{"formula": "monoclinic CoP₂O₆", "sg": "C2/c, monoclinic", "xc": "r²SCAN+U", "B/G": 1.72, "longitudinal sound velocity [km/s]": 6.68, "transverse acoustic velocity [km/s]": 3.82, "Debye velocity [km/s]": 4.24, "T_Debye [K]": 561, "theoretical minimum κ_L [W/(m K)]": 1.6}
{"formula": "orthorhombic Ag₃VSe₂S₂", "sg": "Cmm2, orthorhombic", "xc": "r²SCAN+rVV10", "B/G": 3.01, "longitudinal sound velocity [km/s]": 2.83, "transverse acoustic velocity [km/s]": 1.36, "Debye velocity [km/s]": 1.53, "T_Debye [K]": 152, "theoretical minimum κ_L [W/(m K)]": 0.34}
{"formula": "W3MoB4", "sg": "Imm2", "xc": "r2SCAN", "remark": "metallic, and in good metals electrons carry most of the heat", "B/G": 1.60, "longitudinal sound velocity [km/s]": 6.82, "transverse acoustic velocity [km/s]": 3.98, "Debye velocity [km/s]": 4.42, "T_Debye [K]": 604, "theoretical minimum κ_L [W/(m K)]": 1.7}
{"formula": "monoclinic SrLaMgRuO₆", "sg": "Pc, monoclinic", "xc": "r2SCAN", "B/G": 1.89, "longitudinal sound velocity [km/s]": 6.46, "transverse acoustic velocity [km/s]": 3.60, "Debye velocity [km/s]": 4.01, "T_Debye [K]": 518, "theoretical minimum κ_L [W/(m K)]": 1.4}
{"formula": "Ca4CuAg3", "sg": "Pmm2", "xc": "r2SCAN", "remark": "metallic, and in good metals electrons carry most of the heat", "B/G": 2.38, "longitudinal sound velocity [km/s]": 3.73, "transverse acoustic velocity [km/s]": 1.93, "Debye velocity [km/s]": 2.16, "T_Debye [K]": 217, "theoretical minimum κ_L [W/(m K)]": 0.48}
{"formula": "NaBaEuSi3O9", "sg": "P212121", "xc": "r2SCAN", "B/G": 2.06, "longitudinal sound velocity [km/s]": 5.37, "transverse acoustic velocity [km/s]": 2.91, "Debye velocity [km/s]": 3.25, "T_Debye [K]": 406, "theoretical minimum κ_L [W/(m K)]": 1.1}
{"formula": "monoclinic SrCuCrS₃", "sg": "P2₁/m, monoclinic", "xc": "r2SCAN", "B/G": 1.76, "longitudinal sound velocity [km/s]": 5.21, "transverse acoustic velocity [km/s]": 2.97, "Debye velocity [km/s]": 3.30, "T_Debye [K]": 367, "theoretical minimum κ_L [W/(m K)]": 0.87}
{"formula": "hexagonal Sr₂Al₃Ge", "sg": "P6̄m2, hexagonal", "xc": "r2SCAN", "remark": "metallic, and in good metals electrons carry most of the heat", "B/G": 1.43, "longitudinal sound velocity [km/s]": 5.13, "transverse acoustic velocity [km/s]": 3.09, "Debye velocity [km/s]": 3.41, "T_Debye [K]": 339, "theoretical minimum κ_L [W/(m K)]": 0.70}
{"formula": "tetragonal Ru₂FeSi", "sg": "P4/mmm, tetragonal", "xc": "r2SCAN", "remark": "metallic, and in good metals electrons carry most of the heat", "B/G": 1.86, "longitudinal sound velocity [km/s]": 6.96, "transverse acoustic velocity [km/s]": 3.89, "Debye velocity [km/s]": 4.33, "T_Debye [K]": 554, "theoretical minimum κ_L [W/(m K)]": 1.5}
{"formula": "orthorhombic HfZr₂NiCu₂Al₃", "sg": "Amm2, orthorhombic", "xc": "r2SCAN", "remark": "metallic, and in good metals electrons carry most of the heat", "B/G": 1.76, "longitudinal sound velocity [km/s]": 5.86, "transverse acoustic velocity [km/s]": 3.33, "Debye velocity [km/s]": 3.70, "T_Debye [K]": 436, "theoretical minimum κ_L [W/(m K)]": 1.1}
{"formula": "monoclinic AgCr(SO₄)₂", "sg": "C2/m, monoclinic", "xc": "r²SCAN+U", "B/G": 1.90, "longitudinal sound velocity [km/s]": 4.80, "transverse acoustic velocity [km/s]": 2.67, "Debye velocity [km/s]": 2.98, "T_Debye [K]": 382, "theoretical minimum κ_L [W/(m K)]": 1.1}
{"formula": "orthorhombic Rh₂Sn", "sg": "Pnma, orthorhombic", "xc": "r2SCAN", "remark": "metallic, and in good metals electrons carry most of the heat", "B/G": 2.94, "longitudinal sound velocity [km/s]": 5.02, "transverse acoustic velocity [km/s]": 2.43, "Debye velocity [km/s]": 2.73, "T_Debye [K]": 324, "theoretical minimum κ_L [W/(m K)]": 0.87}
{"formula": "tetragonal CaZn₆Al", "sg": "P4/mmm, tetragonal", "xc": "r2SCAN", "remark": "metallic, and in good metals electrons carry most of the heat", "B/G": 2.86, "longitudinal sound velocity [km/s]": 4.24, "transverse acoustic velocity [km/s]": 2.07, "Debye velocity [km/s]": 2.33, "T_Debye [K]": 264, "theoretical minimum κ_L [W/(m K)]": 0.68}
{"formula": "trigonal La₃As₂Se", "sg": "P3̄m1, trigonal", "xc": "r²SCAN+rVV10", "remark": "metallic, and in good metals electrons carry most of the heat", "B/G": 1.71, "longitudinal sound velocity [km/s]": 4.58, "transverse acoustic velocity [km/s]": 2.63, "Debye velocity [km/s]": 2.92, "T_Debye [K]": 283, "theoretical minimum κ_L [W/(m K)]": 0.58}
{"formula": "Sc7Cu2Te2", "sg": "Imm2", "xc": "r2SCAN", "remark": "metallic, and in good metals electrons carry most of the heat", "B/G": 1.85, "longitudinal sound velocity [km/s]": 5.17, "transverse acoustic velocity [km/s]": 2.90, "Debye velocity [km/s]": 3.22, "T_Debye [K]": 342, "theoretical minimum κ_L [W/(m K)]": 0.77}
{"formula": "monoclinic Sr₃Au₂Ge₂", "sg": "C2/m, monoclinic", "xc": "r2SCAN", "remark": "metallic, and in good metals electrons carry most of the heat", "B/G": 2.03, "longitudinal sound velocity [km/s]": 3.36, "transverse acoustic velocity [km/s]": 1.83, "Debye velocity [km/s]": 2.04, "T_Debye [K]": 201, "theoretical minimum κ_L [W/(m K)]": 0.43}